Computed values

rock-salt PbSe in Fm-3m, Co on Pb's site, in the growth that favours it most | r2SCAN+rVV10 with HSE06 band edges | formation energy with the Fermi level at midgap 1.10 eV
sodium(100) deposited on indium(101), lattice match 4 | r2SCAN+rVV10 | separation work 0.729 J/m2 | shortest film–substrate distance 3.11 Å | ΔΦ (Na relative to In) -1.35 eV
TlCuPuSeS2 in P2_1/m | r2SCAN+rVV10 | total magnetic moment per atom 0.7 μ_B/atom
Mo3WOs2Te8 in P1 | DFT-PBEsol | computed E_gap 0.2 eV